Calculated properties

crystal, space group, functional, result
BiRu2O6, P-31m, r2SCAN meta-GGA, ⟨q_Bader⟩(Bi) 2.11 e; ⟨q_Bader⟩(Ru) 1.98 e; ⟨q_Bader⟩(O) -1.01 e
orthorhombic Sc6Co2Au, Immm, r2SCAN meta-GGA, ⟨q_Bader⟩(Sc) 1.20 e; ⟨q_Bader⟩(Co) -2.18 e; ⟨q_Bader⟩(Au) -2.85 e
orthorhombic Na2InCrF8, Cmmm, r2SCAN+U, ⟨q_Bader⟩(Na) 0.91 e; ⟨q_Bader⟩(In) 2.19 e; ⟨q_Bader⟩(Cr) 2.07 e; ⟨q_Bader⟩(F) -0.76 e
monoclinic Pd8Ga2S, C2/m, r2SCAN meta-GGA, ⟨q_Bader⟩(Pd) -0.13 e; ⟨q_Bader⟩(Ga) 0.69 e; ⟨q_Bader⟩(S) -0.37 e
orthorhombic C2H6KN4O4P, Fdd2, r2SCAN+rVV10, ⟨q_Bader⟩(K) 0.90 e; ⟨q_Bader⟩(C) 2.01 e; ⟨q_Bader⟩(P) 3.77 e; ⟨q_Bader⟩(O) -1.42 e; ⟨q_Bader⟩(N) -1.49 e; ⟨q_Bader⟩(H) 0.49 e
tetragonal NaGa4, I4/mmm, r2SCAN meta-GGA, ⟨q_Bader⟩(Na) 0.84 e; ⟨q_Bader⟩(Ga) -0.21 e
cubic RbK2BiSe3, P213, r2SCAN+rVV10, ⟨q_Bader⟩(Rb) 0.80 e; ⟨q_Bader⟩(K) 0.79 e; ⟨q_Bader⟩(Bi) 0.86 e; ⟨q_Bader⟩(Se) -1.08 e
K2Sb2TeSe3, P1, r2SCAN+rVV10, ⟨q_Bader⟩(K) 0.81 e; ⟨q_Bader⟩(Sb) 0.85 e; ⟨q_Bader⟩(Te) -0.69 e; ⟨q_Bader⟩(Se) -0.88 e